Simulation summary

formula; symmetry; theory; remark; result
triclinic Ag2CuO4P; P1, no. 1; HSE06 + spin-orbit coupling; -; carrier concentration n = p in the undoped material at 900 K 1e+16 cm⁻³
triclinic AgIn3Se5; P1, no. 1; HSE06 + spin-orbit coupling; -; carrier concentration n = p in the undoped material at 900 K 8.7e+15 cm⁻³
vysotskite (palladium sulfide); P42/m, no. 84; r2SCAN + spin-orbit coupling; The undoped crystal's own electrons and holes change the coefficient by 10 μV/K or more up to 10¹⁹ per cm³ at 300 K, up to 10²⁰ at 600 K and up to 10²¹ at 900 K, and the second set's often at heavier doping and lower temperature too. Those values, of which some even have their sign reversed, hang on the gap, and on giving electrons and holes the same relaxation time. r2SCAN usually makes a gap too narrow. HSE06 gives these bands a gap of 0.87 eV; "carrier concentration n = p in the undoped material at 300 K 1.4e+18 cm⁻³; carrier concentration n = p in the undoped material at 600 K 2.3e+19 cm⁻³; carrier concentration n = p in the undoped material at 900 K 7.4e+19 cm⁻³"
monoclinic As3Cd2Ge2P; C2, no. 5; r2SCAN + spin-orbit coupling; The undoped crystal's own electrons and holes change the coefficient by 10 μV/K or more up to 10¹⁸ per cm³ at 600 K and up to 10¹⁹ at 900 K, and the second set's often at heavier doping and lower temperature too. Those values hang on the gap, and on giving electrons and holes the same relaxation time. r2SCAN usually makes a gap too narrow. HSE06 gives these bands a gap of 0.83 eV; "carrier concentration n = p in the undoped material at 300 K 2.7e+14 cm⁻³; carrier concentration n = p in the undoped material at 600 K 6.6e+16 cm⁻³; carrier concentration n = p in the undoped material at 900 K 6.3e+17 cm⁻³"
monoclinic Bi3S6Sb; P21/m, no. 11; HSE06 + spin-orbit coupling; -; "carrier concentration n = p in the undoped material at 600 K 1.5e+15 cm⁻³; carrier concentration n = p in the undoped material at 900 K 1.4e+17 cm⁻³"
monoclinic PbSe3; P21/m, no. 11; r2SCAN + spin-orbit coupling; The undoped crystal's own electrons and holes change the coefficient by 10 μV/K or more up to 10¹⁸ per cm³ at 300 K, up to 10¹⁹ at 600 K and up to 10²⁰ at 900 K, and the second set's often at heavier doping and lower temperature too. Those values hang on the gap, and on giving electrons and holes the same relaxation time. r2SCAN usually makes a gap too narrow. HSE06 gives these bands a gap of 0.39 eV; "carrier concentration n = p in the undoped material at 300 K 1.3e+17 cm⁻³; carrier concentration n = p in the undoped material at 600 K 5.7e+18 cm⁻³; carrier concentration n = p in the undoped material at 900 K 3e+19 cm⁻³"
orthorhombic BaP4Te2; Pnma, no. 62; r2SCAN + spin-orbit coupling; The undoped crystal's own electrons and holes change the coefficient by 10 μV/K or more up to 10¹⁸ per cm³ at 900 K, and the second set's often at heavier doping and lower temperature too. Those values hang on the gap, and on giving electrons and holes the same relaxation time. r2SCAN usually makes a gap too narrow. HSE06 gives these bands a gap of 1.64 eV; carrier concentration n = p in the undoped material at 900 K 8.3e+16 cm⁻³
tetragonal In2PSb; I-42d, no. 122; HSE06 + spin-orbit coupling; -; "carrier concentration n = p in the undoped material at 600 K 6.1e+15 cm⁻³; carrier concentration n = p in the undoped material at 900 K 1.3e+17 cm⁻³"
monoclinic Ba4SSeTe2; P2/m, no. 10; r2SCAN + spin-orbit coupling; -; carrier concentration n = p in the undoped material at 900 K 1.7e+15 cm⁻³
tetragonal PbPt5Si; P4/mmm, no. 123; r2SCAN + spin-orbit coupling; The undoped crystal's own electrons and holes change the coefficient by 10 μV/K or more up to 10²¹ per cm³ at 300 K, up to 10²¹ at 600 K and up to 10²¹ at 900 K, and the second set's often at heavier doping and lower temperature too. Those values, of which some even have their sign reversed, hang on the overlap, and on giving electrons and holes the same relaxation time. HSE06 gives these bands no gap; "carrier concentration n = p in the undoped material at 300 K 1.1e+21 cm⁻³; carrier concentration n = p in the undoped material at 600 K 1.1e+21 cm⁻³; carrier concentration n = p in the undoped material at 900 K 1.2e+21 cm⁻³"
cubic AsRhTe; P213, no. 198; HSE06 + spin-orbit coupling; -; "carrier concentration n = p in the undoped material at 600 K 1.7e+16 cm⁻³; carrier concentration n = p in the undoped material at 900 K 7.6e+17 cm⁻³"
FeSi-type rhodium germanide; -; HSE06 + spin-orbit coupling; -; "carrier concentration n = p in the undoped material at 300 K 3.4e+20 cm⁻³; carrier concentration n = p in the undoped material at 600 K 4.1e+20 cm⁻³; carrier concentration n = p in the undoped material at 900 K 5.4e+20 cm⁻³"
orthorhombic Ba2Cu2O5; Pna21, no. 33; r2SCAN + spin-orbit coupling; "The undoped crystal's own electrons and holes change the coefficient by 10 μV/K or more up to 10¹⁹ per cm³ at 900 K, and the second set's often at heavier doping and lower temperature too. Those values, of which some even have their sign reversed, hang on the gap, and on giving electrons and holes the same relaxation time. r2SCAN usually makes a gap too narrow; The holes are so heavy that they may hop rather than move in bands, which the calculation assumes"; carrier concentration n = p in the undoped material at 900 K 9.4e+17 cm⁻³
Ru2TiSi; Fm-3m; HSE06 + spin-orbit coupling; -; "carrier concentration n = p in the undoped material at 600 K 4e+16 cm⁻³; carrier concentration n = p in the undoped material at 900 K 8.1e+17 cm⁻³"
BaSrAuN; Cmcm; HSE06 + spin-orbit coupling; -; "carrier concentration n = p in the undoped material at 300 K 9.9e+17 cm⁻³; carrier concentration n = p in the undoped material at 600 K 1.2e+19 cm⁻³; carrier concentration n = p in the undoped material at 900 K 3.5e+19 cm⁻³"
rhombohedral hafnium disulfide; R-3m, no. 166; r2SCAN + spin-orbit coupling; The undoped crystal's own electrons and holes change the coefficient by 10 μV/K or more up to 10¹⁸ per cm³ at 900 K, and the second set's often at heavier doping and lower temperature too. Those values hang on the gap, and on giving electrons and holes the same relaxation time. r2SCAN usually makes a gap too narrow. HSE06 gives these bands a gap of 1.80 eV; "carrier concentration n = p in the undoped material at 600 K 7.6e+14 cm⁻³; carrier concentration n = p in the undoped material at 900 K 9.1e+16 cm⁻³"
WMo3Te2Se6; P3m1; HSE06 + spin-orbit coupling; -; "carrier concentration n = p in the undoped material at 600 K 5.1e+16 cm⁻³; carrier concentration n = p in the undoped material at 900 K 1.4e+18 cm⁻³"
YbMg2Bi2; P-3m1; r2SCAN + spin-orbit coupling; "The undoped crystal's own electrons and holes change the coefficient by 10 μV/K or more up to 10²¹ per cm³ at 300 K, up to 10²¹ at 600 K and up to 10²¹ at 900 K, and the second set's often at heavier doping and lower temperature too. Those values, of which some even have their sign reversed, hang on the overlap, and on giving electrons and holes the same relaxation time. r2SCAN can close a real gap; The holes are so heavy that they may hop rather than move in bands, which the calculation assumes"; "carrier concentration n = p in the undoped material at 300 K 2.4e+20 cm⁻³; carrier concentration n = p in the undoped material at 600 K 5.7e+20 cm⁻³; carrier concentration n = p in the undoped material at 900 K 9.8e+20 cm⁻³"
InAsS; P21/m; r2SCAN + spin-orbit coupling; The undoped crystal's own electrons and holes change the coefficient by 10 μV/K or more up to 10²⁰ per cm³ at 300 K, up to 10²⁰ at 600 K and up to 10²⁰ at 900 K, and the second set's often at heavier doping and lower temperature too. Those values, of which some even have their sign reversed, hang on the overlap, and on giving electrons and holes the same relaxation time. r2SCAN can close a real gap. HSE06 gives these bands no gap; "carrier concentration n = p in the undoped material at 300 K 8.9e+19 cm⁻³; carrier concentration n = p in the undoped material at 600 K 1.3e+20 cm⁻³; carrier concentration n = p in the undoped material at 900 K 1.8e+20 cm⁻³"
tetragonal Cu2HgSnTe4; I-42m, no. 121; r2SCAN + spin-orbit coupling; The undoped crystal's own electrons and holes change the coefficient by 10 μV/K or more up to 10²⁰ per cm³ at 300 K, up to 10²⁰ at 600 K and up to 10²⁰ at 900 K, and the second set's often at heavier doping and lower temperature too. Those values, of which some even have their sign reversed, hang on the overlap, and on giving electrons and holes the same relaxation time. r2SCAN can close a real gap. HSE06 gives these bands a gap of 0.19 eV; "carrier concentration n = p in the undoped material at 300 K 4.2e+19 cm⁻³; carrier concentration n = p in the undoped material at 600 K 5.7e+19 cm⁻³; carrier concentration n = p in the undoped material at 900 K 8.3e+19 cm⁻³"
tetragonal B2C2Er; P4/mbm, no. 127; hybrid DFT (HSE06); -; "carrier concentration n = p in the undoped material at 300 K 3.6e+21 cm⁻³; carrier concentration n = p in the undoped material at 600 K 3.7e+21 cm⁻³; carrier concentration n = p in the undoped material at 900 K 3.7e+21 cm⁻³"
BaZnPF; P4/nmm; r2SCAN + spin-orbit coupling; The undoped crystal's own electrons and holes change the coefficient by 10 μV/K or more up to 10¹⁸ per cm³ at 600 K and up to 10¹⁹ at 900 K, and the second set's often at heavier doping and lower temperature too. Those values hang on the gap, and on giving electrons and holes the same relaxation time. r2SCAN usually makes a gap too narrow. HSE06 gives these bands a gap of 1.19 eV; "carrier concentration n = p in the undoped material at 600 K 7.3e+16 cm⁻³; carrier concentration n = p in the undoped material at 900 K 1.3e+18 cm⁻³"
rhombohedral Ge3SnTe4; R3m, no. 160; r2SCAN + spin-orbit coupling; The undoped crystal's own electrons and holes change the coefficient by 10 μV/K or more up to 10¹⁸ per cm³ at 300 K, up to 10¹⁹ at 600 K and up to 10¹⁹ at 900 K, and the second set's often at heavier doping and lower temperature too. Those values hang on the gap, and on giving electrons and holes the same relaxation time. r2SCAN usually makes a gap too narrow. HSE06 gives these bands a gap of 0.17 eV; "carrier concentration n = p in the undoped material at 300 K 2.4e+17 cm⁻³; carrier concentration n = p in the undoped material at 600 K 2.8e+18 cm⁻³; carrier concentration n = p in the undoped material at 900 K 1.3e+19 cm⁻³"
rhombohedral cadmium sulfide; R3m, no. 160; r2SCAN + spin-orbit coupling; -; carrier concentration n = p in the undoped material at 900 K 1.7e+15 cm⁻³